Calculated properties

At the r²SCAN+rVV10 level, monoclinic CdNp₂Rb₂Se₆ (C2/m) shows a mean energy of the filled neptunium 5f states measured from the valence band edge of -0.81 eV, an occupation n_4p per Se atom of 4.7 and a mean energy of the filled selenium 4p states measured from the valence band edge of -1.75 eV. According to r²SCAN+rVV10, monoclinic AuBiSnTe₃ (P2₁/m) has a mean energy of the filled tin 5s states measured from the valence band edge of -6.15 eV, an occupation n_5p per Sn atom of 2.0, an occupation n_5s per Te atom of 1.9, a mean energy of the filled tellurium 5s states measured from the valence band edge of -11.00 eV, an occupation n_5p per Te atom of 4.3 and a mean energy of the filled tellurium 5p states measured from the valence band edge of -2.48 eV. At the r²SCAN+rVV10 level, tetragonal Ga₂PSb (P4̄m2) shows a mean energy of the filled antimony 5p states measured from the valence band edge of -2.97 eV, an occupation n_3p per P atom of 3.7 and a mean energy of the filled phosphorus 3p states measured from the valence band edge of -3.69 eV. At the r²SCAN+rVV10 level, tetragonal CdSe₄Tl₂ (I4̄) shows a mean energy of the filled selenium 4p states measured from the valence band edge of -2.03 eV. According to r²SCAN+rVV10, trigonal BiI₆KSn (P312) has a mean energy of the filled tin 5s states measured from the valence band edge of -5.10 eV, an occupation n_5p per Sn atom of 1.7, an occupation n_5p per I atom of 5.3 and a mean energy of the filled iodine 5p states measured from the valence band edge of -1.76 eV. At the r²SCAN+rVV10 level, cubic Cl₆CsPa (F4̄3m) shows a mean energy of the filled chlorine 3p states measured from the valence band edge of -1.12 eV. According to r2SCAN, orthorhombic AgS₂SeSrY (Cmcm) has a mean energy of the filled sulfur 3p states measured from the valence band edge of -2.28 eV. According to r²SCAN+rVV10, monoclinic Bi₃CrSe₆ (P2₁/m) has a mean energy of the filled selenium 4p states measured from the valence band edge of -2.79 eV.